{"formula": "CrFeCoNi", "sg": "No. 6", "xc": "r²SCAN", "total spin moment per formula unit [μB]": 1.38}
{"formula": "CoPt", "sg": "No. 221", "xc": "PBEsol", "remark": "another spin order may be lower", "total spin moment [μB per formula unit]": 2.31}
{"formula": "CuCoVO4", "sg": "Cmcm", "xc": "r2SCAN+U+rVV10", "remark": "the magnetic order is undecided", "total spin moment [μB per formula unit]": 3.00}
{"formula": "orthorhombic SrSnO₃", "sg": "No. 62", "xc": "r2SCAN+rVV10", "total spin moment [μB/formula unit]": 0.00}
{"formula": "CaCeBi₂O₆", "sg": "No. 12", "xc": "r²SCAN", "net magnetic moment [μB per formula unit]": 0.00}
{"formula": "CaHg₂Cd₂O₄(OH)Cl", "sg": "No. 12", "xc": "r2SCAN+rVV10", "total magnetic moment [μB per formula unit]": 0.00}
{"formula": "Ca3SbVO7", "sg": "I4mm", "xc": "PBE", "remark": "another spin order may be lower", "total spin moment [μB/formula unit]": 1.62}
{"formula": "As₃Se₂", "sg": "No. 166", "xc": "rev-vdW-DF2", "magnetic moment [μB per formula unit]": 0.00}